Calculated properties

* Cu8In4Al4PTe15 (space group P1): r2SCAN cell volume (Z = 1) 901.8 Å³